First-principles data

1. orthorhombic CsSmGeSe4 in P2_12_12_1: r2SCAN+rVV10 mean Bader charge on cesium atoms 0.82 e, mean Bader charge on samarium atoms 1.90 e, mean Bader charge on germanium atoms 1.01 e, mean Bader charge on selenium atoms -0.93 e
2. HoOsB4 in Pbam, 189Os Mössbauer spectrum: DFT-r2SCAN Os isomer shift relative to a ¹⁸⁹Ir source 0.12 mm/s